Calculated properties

compound, symmetry, functional, formation energy [eV per atom]
EuNi₂Ir₃, P6/mmm, DFT (r2SCAN), -0.29